Calculated properties

monoclinic HfV₃O₉ [Cc, No. 9] was studied in r2SCAN+U, where its effective density of states for holes at T = 300 K equals 3.5e+20 cm^-3, its energy offset ΔE to the next same-spin valence band equals 0.00 eV and its energy distance to the opposite-spin VBM equals 2.40 eV.

Sr2CmOsO6 [P21/c] was studied in r2SCAN, where its effective density of states for holes at T = 300 K equals 1.3e+20 cm^-3, its energy offset ΔE to the next same-spin valence band equals 0.00 eV and its energy distance to the opposite-spin VBM equals 0.44 eV.

Within r2SCAN+rVV10, Ba2CeNpS6 [P21/c] is found to have an effective density of states for holes at T = 300 K of 5.7e+19 cm^-3, an energy offset ΔE to the next same-spin valence band of 0.00 eV and an energy distance to the opposite-spin VBM of 0.62 eV.

monoclinic MgSc₂V₂O₈ [C2, No. 5] was studied in r2SCAN+U, where its effective density of states for holes at T = 300 K equals 2.9e+20 cm^-3, its energy offset ΔE to the next same-spin valence band equals 0.20 eV and its energy distance to the opposite-spin VBM equals 1.89 eV.

monoclinic Rb₂KVCl₆ [C2/m, No. 12] was studied in r2SCAN+U+rVV10, where its effective density of states for holes at T = 300 K equals 5.7e+20 cm^-3, its energy offset ΔE to the next same-spin valence band equals 0.00 eV and its energy distance to the opposite-spin VBM equals 0.92 eV.

Within r2SCAN+U, rhombohedral CaLa₂VO₆ [R3̄, No. 148] is found to have an effective density of states for holes at T = 300 K of 2e+21 cm^-3, an energy offset ΔE to the next same-spin valence band of 1.50 eV and an energy distance to the opposite-spin VBM of 1.52 eV.

Within r2SCAN+rVV10, monoclinic Bi₂VSe₄ [C2/m, No. 12] is found to have an effective density of states for holes at T = 300 K of 4.8e+19 cm^-3, an energy offset ΔE to the next same-spin valence band of 0.19 eV and an energy distance to the opposite-spin VBM of 1.11 eV.

Within r2SCAN+U, BaMn2FeSi2O9 [C2] is found to have an effective density of states for holes at T = 300 K of 6.6e+20 cm^-3, an energy offset ΔE to the next same-spin valence band of 0.05 eV and an energy distance to the opposite-spin VBM of 0.88 eV.

Within r2SCAN+U+rVV10, MnIn5Br8 [R3m] is found to have an effective density of states for holes at T = 300 K of 4.3e+20 cm^-3, an energy offset ΔE to the next same-spin valence band of 0.29 eV and an energy distance to the opposite-spin VBM of 0.19 eV.

monoclinic Cs₇Fe₂O₈ [P2₁/c, No. 14] was studied in r2SCAN+U, where its effective density of states for holes at T = 300 K equals 4.8e+20 cm^-3, its energy offset ΔE to the next same-spin valence band equals 0.00 eV and its energy distance to the opposite-spin VBM equals 0.69 eV.

monoclinic KGa₂UCl₈ [P2/m, No. 10] was studied in r2SCAN+rVV10, where its effective density of states for holes at T = 300 K equals 2.8e+20 cm^-3 and its energy offset ΔE to the next same-spin valence band equals 0.00 eV.

Within r2SCAN+U+rVV10, trigonal Mg₄NiO₄(OH)₂ [P3̄m1, No. 164] is found to have an effective density of states for holes at T = 300 K of 1.3e+20 cm^-3, an energy offset ΔE to the next same-spin valence band of 0.00 eV and an energy distance to the opposite-spin VBM of 0.54 eV.

Within r2SCAN, GdPtSbO6 [P312] is found to have an effective density of states for holes at T = 300 K of 4e+20 cm^-3, an energy offset ΔE to the next same-spin valence band of 0.15 eV and an energy distance to the opposite-spin VBM of 0.04 eV.

Within r2SCAN+U, orthorhombic CrAm₂SbO₇ [Imma, No. 74] is found to have an effective density of states for holes at T = 300 K of 1e+20 cm^-3, an energy offset ΔE to the next same-spin valence band of 0.10 eV and an energy distance to the opposite-spin VBM of 0.91 eV.

Within r2SCAN+rVV10, monoclinic NaCeBr₄ [C2/m, No. 12] is found to have an effective density of states for holes at T = 300 K of 2.6e+21 cm^-3, an energy offset ΔE to the next same-spin valence band of 1.79 eV and an energy distance to the opposite-spin VBM of 1.81 eV.

triclinic V₅Sb(PO₄)₆ [P1, No. 1] was studied in r2SCAN+U, where its effective density of states for holes at T = 300 K equals 6.3e+20 cm^-3, its energy offset ΔE to the next same-spin valence band equals 0.30 eV and its energy distance to the opposite-spin VBM equals 0.31 eV.

Within r2SCAN+U+rVV10, MoSe6ICl6 [P-1] is found to have an effective density of states for holes at T = 300 K of 7.9e+19 cm^-3, an energy offset ΔE to the next same-spin valence band of 0.10 eV and an energy distance to the opposite-spin VBM of 0.02 eV.

Within r2SCAN+U, monoclinic Na₂CrF₄ [P2₁/c, No. 14] is found to have an effective density of states for holes at T = 300 K of 6.9e+20 cm^-3 and an energy offset ΔE to the next same-spin valence band of 0.00 eV.